Calculated properties

Zn5S4Te (I-4) was studied in Stillinger-Weber (force field), where its volume of the unit cell equals 432.4 Å³, its number of atoms in the cell equals 20 and its volume per atom equals 21.62 Å³.
Within r2SCAN, Nb5Al2C3 (R-3m) is found to have a volume of the unit cell (hexagonal axes) of 416.4 Å³ and a number of formula units Z of 3.
Within r2SCAN, CaBeO2 (I-42d) is found to have a volume of the unit cell (Z = 4) of 161.6 Å³ and a volume per atom of 10.10 Å³.
Ge3Ga2Te6 (R3m) was studied in rev-vdW-DF2, where its volume of the unit cell (hexagonal axes) equals 901.4 Å³ and its number of atoms in the cell equals 33.
Within LAK, KMgAs (P4/nmm) is found to have a volume of the unit cell of 160.6 Å³ and a number of atoms in the cell of 6.
Within r2SCAN, Ga4AlSb5 (Imm2) is found to have a volume of the unit cell of 579.3 Å³ and a number of atoms in the cell of 20.
Within SCAN+rVV10, Sr6Te3S2Se (C2) is found to have a volume of the unit cell (24 atoms) of 785.8 Å³.
CeCoGeH (P4/nmm) was studied in PET-OMat-S (machine-learned potential), where its volume of the unit cell (Z = 2) equals 118.0 Å³.
Within PBE+D3, defect chalcopyrite ZnGa2S4 (I-4) is found to have a volume of the unit cell (14 atoms) of 287.6 Å³ and a volume per atom of 20.54 Å³.
Within HSE06, ZrSiGe (Pm) is found to have a volume of the unit cell (6 atoms) of 103.7 Å³.
Within PBE0, cubic Laves phase LaIr2 is found to have a volume of the unit cell (Z = 8) of 451.7 Å³.
Within PBEsol, Ga2In2AsSb3 (Pm) is found to have a volume of the unit cell of 239.3 Å³ and a number of formula units Z of 1.
Within r2SCAN, Li2Ba2ZrSe4S (Cm) is found to have a volume of the unit cell of 520.4 Å³, a number of atoms in the cell of 20 and a volume per atom of 26.02 Å³.
Within PBE+D3(BJ), Ga4TeSeS2 (P3m1) is found to have a volume of the unit cell of 193.0 Å³ and a number of formula units Z of 1.
Within r2SCAN, Ba2MgGa4Al3 (P-4m2) is found to have a volume of the unit cell (Z = 1) of 233.5 Å³ and a volume per atom of 23.35 Å³.
Within r2SCAN, CuGaCl4 (I-4) is found to have a volume of the unit cell of 300.4 Å³, a number of atoms in the cell of 12 and a volume per atom of 25.03 Å³.